{"compound": "In₂Au₄AgBa", "space_group": "R-3m", "method": "r2SCAN", "5s orbital population per In atom (occupied states)": 1.5, "mean energy of the filled indium 5s states measured from the Fermi level [eV]": -5.54, "5p orbital population per In atom (occupied states)": 2.4, "mean energy of the filled indium 5p states measured from the Fermi level [eV]": -3.30}
{"compound": "Bi₂AuIrBa", "space_group": "P2₁/m", "method": "r2SCAN+rVV10", "6s orbital population per Bi atom (occupied states)": 1.8, "mean energy of the filled bismuth 6s states measured from the Fermi level [eV]": -11.22, "6p orbital population per Bi atom (occupied states)": 3.6, "mean energy of the filled bismuth 6p states measured from the Fermi level [eV]": -3.22}
{"compound": "C₁₅H₁₄BrNO₄", "space_group": "P1", "method": "r2SCAN+rVV10", "2p orbital population per N atom (occupied states)": 3.3, "mean energy of the filled nitrogen 2p states measured from the valence band edge [eV]": -4.62, "4p orbital population per Br atom (occupied states)": 5.1, "mean energy of the filled bromine 4p states measured from the valence band edge [eV]": -1.65}
{"compound": "NpRb₂O₂Cl₄", "space_group": "C2/m", "method": "r2SCAN+U", "2p orbital population per O atom (occupied states)": 4.3, "mean energy of the filled oxygen 2p states measured from the valence band edge [eV]": -2.70, "3p orbital population per Cl atom (occupied states)": 5.5, "mean energy of the filled chlorine 3p states measured from the valence band edge [eV]": -1.03}